DFT results

Pr-Cu-Al compound PrCuAl3 (I4mm), partner: Al(111), face: (1 1 2)
functional: PBEsol
PBEsol-calculated adhesion work with the aluminum (111) surface: 2.05 J/m²
PBEsol wetting ratio with Al(111): 1.048